compound & space group & case & method & calculated Eg [eV] & experimental value \\
\hline
half-Heusler ScRhTe & - & - & LDA & 0.68 & - \\
rock salt CdS & Fm-3m & +1% [110] uniaxial strain, lateral dimensions fixed & r2SCAN & 0.70 & unstrained CdS (phase not stated): band gap 2.5 eV (macroscopic crystal) \\